Computed values

| Compound | Space group | Theory | Result |
|---|---|---|---|
| HfPd5 | F-43m | GGA-PBE | unit cell volume (24 atoms) 395.1 Å³; volume per atom 16.46 Å³ |
| tetragonal WO2 (tungsten dioxide) | #141 | GGA-PBEsol | unit cell volume 128.5 Å³; number of formula units Z 4; volume per atom 10.71 Å³ |
| L21 TiAu2In | - | PET-OMAD-S (machine-learned potential) | unit cell volume (16 atoms) 282.0 Å³ |
| tetragonal ordered PbS0.8Se0.2 | #87 | GGA-PBEsol | unit cell volume 524.7 Å³; number of atoms in the cell 20 |
| tetragonal SrGaSi | #109 | r²SCAN | unit cell volume (Z = 4) 283.3 Å³ |
| triclinic Ag3AuHg2O8 | #2 | r²SCAN | unit cell volume 181.9 Å³; number of formula units Z 1 |
| Zn2SnGeP4 | I-4 | HSE | unit cell volume 343.0 Å³; number of atoms in the cell 16 |
| orthorhombic ZrRhSi2 | #62 | r²SCAN | unit cell volume (16 atoms) 244.0 Å³ |